Computed values

We ran r²SCAN+U and HSE06 on AlMoO3 (P2_1/m) and found that its highest polar longitudinal frequency is 915 cm-1. When Cu2SiSe3 (Cmc2_1) is calculated with r2SCAN, the highest polar longitudinal frequency is 444 cm-1. We ran r²SCAN+U and PBEsol+U on Ni2Te3O8 (C2/c) and found that its highest polar longitudinal frequency is 758 cm-1. We ran r²SCAN and r²SCAN+rVV10 on PtB2S4O16 (P-1) and found that its highest polar longitudinal frequency is 1426 cm-1. When diopside (CaMgSi2O6) (C2/c) is calculated with r2SCAN, the highest polar longitudinal frequency is 1136 cm-1. We ran r²SCAN and r²SCAN+rVV10 on KGaI4 (P2_1/c) and found that its highest polar longitudinal frequency is 237 cm-1. We ran r2SCAN on BaGeO3 (P-62m) and found that its highest polar longitudinal frequency is 878 cm-1. When RbZnBe3F9 (P-6c2) is calculated with r2SCAN, the highest polar longitudinal frequency is 984 cm-1.